DFT results

Compound & Space group & Case & Method & Remark & Result \\
\hline
Fm-3m GeTe(110) on P2/c InNbO4(110) & - & - & r2SCAN+rVV10 with HSE06 band edges & - & barrier height for holes going from GeTe to InNbO$_{4}$ 3.95 eV; barrier height for electrons going from InNbO$_{4}$ to GeTe -0.64 eV \\
orthorhombic RuGd$_{3}$O$_{7}$ & Cmc2$_{1}$ & Ru 3d core level, reference: ruthenium, in space group 194 & r²SCAN & - & core-level shift in the initial-state approximation 1.33 eV \\
Pb4SiS5 & P1 & - & r²SCAN & - & E$_{f}$ -0.54 eV atom⁻¹ \\
Ba5SrTe6 & C2/m & - & r2SCAN+SOC & - & undoped Seebeck coefficient along the best-conducting direction at 900 K -317 uV/K; intrinsic thermopower along the second most conductive direction at 900 K -297 uV/K; thermoelectric power of the undoped crystal along its least conducting principal axis at 900 K -280 uV/K \\
orthorhombic Al$_{6}$PtRu$_{5}$ & Immm & - & r²SCAN & - & average partial charge on ruthenium by Bader partitioning -2.08 e; average partial charge on platinum by Bader partitioning -2.22 e; average partial charge on aluminum by Bader partitioning 2.10 e \\
BaTe2F10 & C2/c & (40-1) surface, ending in F (out of 3 F) over TeF (out of TeF2), F (out of TeF2), 2 F (out of 3 F) and Ba, from the bulk band edges & r2SCAN+rVV10 & - & surface EA 2.00 eV \\
orthorhombic Ru$_{5}$CoMn$_{6}$ & Immm & - & r²SCAN & - & DOS(E$_{F}$) 0.58 per eV per atom \\
Al₃MnY₂ & R3̄m & - & r²SCAN & - & EFG tensor eigenvalue V$_{zz}$ for Y 3.76 ×10²¹ V/m²; Y quadrupolar asymmetry parameter η$_{Q}$ 0.00; EFG tensor eigenvalue V$_{zz}$ for Mn -0.60 ×10²¹ V/m²; Mn quadrupolar asymmetry parameter η$_{Q}$ 0.00; magnitude of e²qQ/h at the Mn site 4.83 MHz; frequency of the uppermost Mn NQR line 1.45 MHz \\
K3ReO2(CN)4 & P-1 & - & r²SCAN & - & E$_{f}$ -0.64 eV atom⁻¹ \\
Sr2Ca2Zn2P2BiSb & Cm & - & r²SCAN & - & atomic volume 26.9 A^3/atom \\
tetragonal CoLaGeN & P4/nmm & - & r²SCAN & metallic, and in good metals electrons carry most of the heat & Pugh's ratio B/G 1.99; longitudinal sound velocity v$_{L}$ 5.70 km/s; speed of sound (transverse waves) 3.12 km/s; average speed of sound 3.48 km/s; Debye temperature (Θ$_{D}$) 413 K; minimal lattice thermal conductivity (k$_{min}$) 1.1 W m⁻¹ K⁻¹ \\
tetragonal AlZnMg & I4mm & - & MS-B86bl & - & calculated band gap E$_{g}$ 0.00 eV \\
tetragonal Pt$_{3}$Nb & I4/mmm & point defect Pd$_{Pt}$ (site 1 of 2), with 16.7% palladium & HSE06 & - & electronic density of states near the Fermi level (within about 0.4 eV) 0.344 states/eV per atom \\
orthorhombic K$_{5}$Rb$_{7}$O$_{6}$ & Amm2 & - & HSE06 & - & calculated band gap E$_{g}$ 1.81 eV \\
tetragonal Al$_{2}$ZnRh & I$\bar{4}$m2 & - & r²SCAN & - & atomic volume 13.9 A^3/atom \\
orthorhombic silicon monoselenide & Cmc2$_{1}$ & - & HSE06+SOC & - & intrinsic σ/τ at 600 K 0.00036 ×10¹⁸ per Ω m s; intrinsic σ/τ at 900 K 0.017 ×10¹⁸ per Ω m s \\
hexagonal InRhY & P$\bar{6}$2m & - & r²SCAN & - & Im ε$_{inter}$ at ħω = 3 eV 14; Im ε$_{inter}$ at ħω = 5 eV 7.4 \\
monoclinic SnCrLaCaO$_{6}$ & Pc & - & r2SCAN+U shifted to the HSE06 gap & - & n(589 nm, E ⊥ ab) 2.05; RI at 589 nm (along b) 2.06; refractive index for 589 nm light polarised parallel to the a-axis 2.07 \\
cubic AgPdZrMg & F$\bar{4}$3m & - & r²SCAN & - & L* 74; CIELAB red-green coordinate a* -1; CIELAB b* 7; C* (CIELAB color) 7 \\
hexagonal Pd$_{3}$Pt & P$\bar{6}$m2 & - & SevenNet-0 (machine-learned potential) & - & atomic volume 15.5 A^3/atom \\
NaSbSe2 & Fd-3m & carriers: both & HSE06 with spin-orbit coupling where it matters, averaged at 300 K, over all directions & - & average hole effective mass (HSE06) 1.22 m₀ \\
VMoP2 & P-3m1 & - & r²SCAN & - & electronic density of states near the Fermi level (within about 0.4 eV) 0.506 states/eV per atom; relative energy vs. P63/mmc ordering 37.99 meV per atom \\
CoCuCa₂N₂ & Pmmm & - & r²SCAN & - & E(VB) − E(VB−1) in the spin channel of the valence-band maximum 0.03 eV \\
cubic PtNiZrSc & F$\bar{4}$3m & - & r²SCAN & - & atomic volume 17.2 A^3/atom \\